Calculated properties

* Hg3Se2Cl2 in I2_13, calculated at 300 K: r2SCAN+rVV10 frequency at 50% cumulative lattice thermal conductivity 13 cm-1, frequency at 90% cumulative lattice thermal conductivity 44 cm-1
* CuLaBaS3 in Pnma, calculated at 300 K: r²SCAN frequency at 50% cumulative lattice thermal conductivity 42 cm-1, frequency at 90% cumulative lattice thermal conductivity 95 cm-1